{"formula": "NaLi3(SO4)2", "sg": "P-3", "xc": "r2SCAN", "total (electronic + ionic) dielectric constant": 12.0}
{"formula": "LiSrP", "sg": "P63/mmc", "xc": "r²SCAN+rVV10", "total (electronic + ionic) dielectric constant": 19.4}
{"formula": "wurtzite MgTe", "case": "-3.6% biaxial strain in the (0001) plane", "xc": "PBEsol", "total (electronic + ionic) dielectric constant": 7.8, "measured": "unstrained MgTe (β, wurtzite, P63mc): static permittivity = 6.1"}
{"formula": "pyrite-type GeO2", "xc": "r2SCAN", "total (electronic + ionic) dielectric constant": 17.8, "measured": "GeO2 (phase not stated): static permittivity = 7.44 (in the basal plane, 298 K, infrared)"}
{"formula": "MgIn2S4", "sg": "Fd-3m", "xc": "r2SCAN", "total (electronic + ionic) dielectric constant": 11.4}
{"formula": "KVBr6", "sg": "R-3", "xc": "r²SCAN+rVV10", "total (electronic + ionic) dielectric constant": 29.6}
{"formula": "IrI2Cl", "sg": "C2/m", "xc": "r²SCAN+rVV10", "total (electronic + ionic) dielectric constant": 6.5}
{"formula": "c-HfO2", "xc": "PBE", "total (electronic + ionic) dielectric constant": 40.6, "measured": "static permittivity = 22 (single crystal, 298 K, stabilized with 15% yttria)"}
{"formula": "TiSiO4", "sg": "Cmmm", "case": "-0.75% biaxial strain in the (001) plane", "xc": "PBEsol", "remark": "doubtful", "total (electronic + ionic) dielectric constant": 74.6, "measured": "Ti0.5Si0.5O2 (alloy): static permittivity = 23 (sol-gel film calcined at 600 C, 0.5 kHz to 13 MHz, approximate)"}
{"formula": "KAg(CN)2", "sg": "P-31c", "xc": "HSE06", "total (electronic + ionic) dielectric constant": 3.7}
{"formula": "SmSCl", "sg": "Pmmn", "xc": "r²SCAN+rVV10", "total (electronic + ionic) dielectric constant": 15.2}
{"formula": "brannerite-type MgV2O6", "xc": "r²SCAN+rVV10", "total (electronic + ionic) dielectric constant": 16.8}
{"formula": "wurtzite GaP", "case": "+1.8% shear strain between [0001] and [11-20]", "xc": "PBEsol", "remark": "doubtful", "total (electronic + ionic) dielectric constant": 12.3, "measured": "unstrained GaP (zincblende, F-43m): static permittivity = 11.1 (300 K)"}
{"formula": "A-type La2O3", "xc": "PBE", "total (electronic + ionic) dielectric constant": 30.9, "measured": "static permittivity = 30 (approximate value)"}
{"formula": "KN3", "sg": "C2/m", "xc": "r2SCAN", "total (electronic + ionic) dielectric constant": 5.8, "measured": "KN3 (I4/mcm): static permittivity = 6.9"}
{"formula": "Na3PaF8", "sg": "I4/mmm", "case": "-1.2% uniaxial strain along [001]", "xc": "PBEsol", "total (electronic + ionic) dielectric constant": 6.6}